formula, space group, system, method, result
HfRhSi, -, "(100)-oriented film, thickness of about 13 Å, with substitution of the outermost Hf by Ti", HISS, WF 3.2 eV
Y2Si5, "P2_1/m, monoclinic", -, r2SCAN meta-GGA, E_f -0.5 eV atom⁻¹
ScZrCoRu, "P4mm, tetragonal", -, r2SCAN meta-GGA, reflectivity for light of wavelength 450 nm 52 %; reflectivity for light of wavelength 550 nm 48 %; reflectivity for light of wavelength 633 nm 47 %; reflectivity for light of wavelength 650 nm 47 %
wurtzite CdS, P63mc, -, "AMSET without the carriers' screening of phonons (r2SCAN's bands fitted to HSE06's, with spin-orbit coupling)", "relative contribution of polar optical phonons to hole scattering in the pure crystal at 600 K 94 %; AMSET peak σS² along the most favorable axis divided by σS² along the least favorable axis at equal p-type doping and 600 K 1.1; peak thermoelectric power factor (PF) for holes along the most favorable axis calculated with AMSET at 600 K 13.2 μW/(cm K²); hole conductivity σ_p from AMSET (10¹⁹ holes/cm³, 600 K) 8 S/cm; hole mobility at p = 10¹⁹ cm⁻³ and 600 K (AMSET) 5 cm²/Vs"